Q: What does DFT-PBEsol give for cubic SrAu4Sn [F-43m, cubic]?
A: The mean atomic volume is 20.8 Å³ per atom.

Q: What does DFT-PBEsol give for hexagonal NaGeBi [P63mc, hexagonal]?
A: The mean atomic volume is 29.2 Å³ per atom.

Q: What does AM05 give for Sn5SiGe6 [P3m1] (-2% biaxial strain in the (0001) plane)?
A: The mean atomic volume is 26.9 Å³ per atom.

Q: What does DFT-r2SCAN give for tetragonal MgTi5Mn4 [P4/mmm, tetragonal]?
A: The mean atomic volume is 14.8 Å³ per atom.